DFT results

Compound & Space group & Theory & Result \\
\hline
orthorhombic MgCaGe & Pnma & r2SCAN & average frequency weighted by the Ca partial VDOS 160 1/cm; average frequency weighted by the Mg partial VDOS 223 1/cm; average frequency weighted by the Ge partial VDOS 135 1/cm \\
monoclinic TiCsBr$_{3}$ & C2/m & r2SCAN+U+rVV10 & average frequency weighted by the Cs partial VDOS 47 1/cm; average frequency weighted by the Ti partial VDOS 192 1/cm; average frequency weighted by the Br partial VDOS 100 1/cm \\
trigonal Ca$_{9}$O$_{2}$F$_{14}$ & P$\bar{3}$ & r2SCAN & average frequency weighted by the Ca partial VDOS 232 1/cm; average frequency weighted by the O partial VDOS 439 1/cm; average frequency weighted by the F partial VDOS 254 1/cm \\
rhombohedral Ni$_{7}$Ca$_{3}$B$_{2}$ & R$\bar{3}$m & r2SCAN & average frequency weighted by the Ca partial VDOS 191 1/cm; average frequency weighted by the Ni partial VDOS 191 1/cm; average frequency weighted by the B partial VDOS 523 1/cm \\
double perovskite MgLa$_{2}$GeO$_{6}$ & - & r2SCAN & average frequency weighted by the La partial VDOS 130 1/cm; average frequency weighted by the Mg partial VDOS 366 1/cm; average frequency weighted by the Ge partial VDOS 291 1/cm; average frequency weighted by the O partial VDOS 416 1/cm \\
tetragonal NiCaGe & P4/nmm & r2SCAN & average frequency weighted by the Ca partial VDOS 176 1/cm; average frequency weighted by the Ni partial VDOS 143 1/cm; average frequency weighted by the Ge partial VDOS 155 1/cm \\
monoclinic MoCr$_{3}$Se$_{8}$ & Pm & r2SCAN+rVV10 & mean vibrational frequency 192 1/cm; Debye temp. (from avg. phonon frequency) 368 K; largest phonon band gap 27 1/cm; vibrational zero-point energy 35.6 meV per atom; specific heat c$_{v}$ at 298 K 0.312 J g⁻¹ K⁻¹ \\
pyrochlore Ru$_{2}$Cd$_{2}$O$_{7}$ & - & r2SCAN & average frequency weighted by the Cd partial VDOS 115 1/cm; average frequency weighted by the Ru partial VDOS 255 1/cm; average frequency weighted by the O partial VDOS 410 1/cm \\
monoclinic GaMnCaSrO$_{5}$ & C2 & r2SCAN+U & average frequency weighted by the Sr partial VDOS 147 1/cm; average frequency weighted by the Ca partial VDOS 215 1/cm; average frequency weighted by the Mn partial VDOS 280 1/cm; average frequency weighted by the Ga partial VDOS 250 1/cm; average frequency weighted by the O partial VDOS 405 1/cm \\
monoclinic C$_{8}$H$_{10}$K$_{2}$N$_{2}$Zn & C2/c & r2SCAN+rVV10 & average frequency weighted by the K partial VDOS 120 1/cm; average frequency weighted by the Zn partial VDOS 170 1/cm; average frequency weighted by the C partial VDOS 610 1/cm; average frequency weighted by the N partial VDOS 437 1/cm; average frequency weighted by the H partial VDOS 1565 1/cm \\
triclinic PtAgF$_{6}$ & P$\bar{1}$ & r2SCAN & average frequency weighted by the Ag partial VDOS 131 1/cm; average frequency weighted by the Pt partial VDOS 189 1/cm; average frequency weighted by the F partial VDOS 315 1/cm \\
rhombohedral RhMgBa$_{3}$O$_{6}$ & R$\bar{3}$c & r2SCAN & mean vibrational frequency 274 1/cm; Debye temp. (from avg. phonon frequency) 525 K; largest phonon band gap 13 1/cm; vibrational zero-point energy 50.9 meV per atom; specific heat c$_{v}$ at 298 K 0.364 J g⁻¹ K⁻¹ \\
LiErGe & P-62m & r2SCAN & mean vibrational frequency 204 1/cm; Debye temp. (from avg. phonon frequency) 392 K; largest phonon band gap 117 1/cm; vibrational zero-point energy 38.0 meV per atom; specific heat c$_{v}$ at 298 K 0.274 J g⁻¹ K⁻¹ \\
monoclinic Ca$_{4}$HoO$_{10}$B$_{3}$ & Cm & r2SCAN & average frequency weighted by the Ca partial VDOS 227 1/cm; average frequency weighted by the Ho partial VDOS 130 1/cm; average frequency weighted by the B partial VDOS 904 1/cm; average frequency weighted by the O partial VDOS 463 1/cm \\
TiCuSn & P63mc & r2SCAN & average frequency weighted by the Ti partial VDOS 193 1/cm; average frequency weighted by the Cu partial VDOS 148 1/cm; average frequency weighted by the Sn partial VDOS 139 1/cm \\
rhombohedral Ge$_{2}$O$_{3}$ & R$\bar{3}$ & r2SCAN+rVV10 & average frequency weighted by the Ge partial VDOS 237 1/cm; average frequency weighted by the O partial VDOS 484 1/cm \\
monoclinic CdCu$_{2}$GeSe$_{2}$S$_{2}$ & C2 & r2SCAN & average frequency weighted by the Cu partial VDOS 113 1/cm; average frequency weighted by the Cd partial VDOS 96 1/cm; average frequency weighted by the Ge partial VDOS 196 1/cm; average frequency weighted by the Se partial VDOS 156 1/cm; average frequency weighted by the S partial VDOS 266 1/cm \\
rhombohedral C$_{8}$H$_{24}$O$_{12}$Si$_{8}$ & R$\bar{3}$ & r2SCAN+rVV10 & average frequency weighted by the H partial VDOS 1553 1/cm; average frequency weighted by the Si partial VDOS 565 1/cm; average frequency weighted by the C partial VDOS 676 1/cm; average frequency weighted by the O partial VDOS 512 1/cm \\
RbEr2Cu3S5 & Cmcm & r2SCAN & average frequency weighted by the Rb partial VDOS 84 1/cm; average frequency weighted by the Er partial VDOS 107 1/cm; average frequency weighted by the Cu partial VDOS 102 1/cm; average frequency weighted by the S partial VDOS 247 1/cm \\
tetragonal HfSr$_{2}$O$_{4}$ & P4$_{2}$/ncm & r2SCAN & average frequency weighted by the Sr partial VDOS 136 1/cm; average frequency weighted by the Hf partial VDOS 170 1/cm; average frequency weighted by the O partial VDOS 372 1/cm \\
cubic Pt$_{2}$Zr$_{4}$N & Fd$\bar{3}$m & r2SCAN & average frequency weighted by the Zr partial VDOS 175 1/cm; average frequency weighted by the Pt partial VDOS 97 1/cm; average frequency weighted by the N partial VDOS 432 1/cm \\
Zr3Cu4Si4 & Immm & r2SCAN & average frequency weighted by the Zr partial VDOS 163 1/cm; average frequency weighted by the Cu partial VDOS 167 1/cm; average frequency weighted by the Si partial VDOS 314 1/cm \\
monoclinic ordered GeTe$_{0.5}$Se$_{0.5}$ & Pm & r2SCAN+rVV10 & mean vibrational frequency 112 1/cm; Debye temp. (from avg. phonon frequency) 215 K; largest phonon band gap 0 1/cm; vibrational zero-point energy 20.8 meV per atom; specific heat c$_{v}$ at 298 K 0.276 J g⁻¹ K⁻¹ \\
trigonal lithium barium phosphate & P31c & r2SCAN & average frequency weighted by the Li partial VDOS 459 1/cm; average frequency weighted by the Ba partial VDOS 96 1/cm; average frequency weighted by the P partial VDOS 640 1/cm; average frequency weighted by the O partial VDOS 476 1/cm \\